According to the study of a defect in HSE06 (with r2SCAN+rVV10's lattice and size correction), interstitial hydrogen in cubic Ga7InSb8 [F-43m, cubic] has a donor level below the CBM (HSE06) of 0.11 eV, a HSE06 acceptor ionisation energy of the defect, measured from the top of the valence band of 0.50 eV, a HSE06 trap depth of the deepest defect level, relative to the nearest band edge of 0.11 eV and a formation energy of interstitial H⁺ at the valence band maximum (HSE06, relative to H2 gas) of 1.64 eV. According to the study of a defect in HSE06 (with r2SCAN's lattice and size correction), an oxygen vacancy in orthorhombic magnesium selenate [Cmcm, orthorhombic] has a donor level below the CBM (HSE06) of 4.81 eV and a HSE06 trap depth of the deepest defect level, relative to the nearest band edge of 0.74 eV.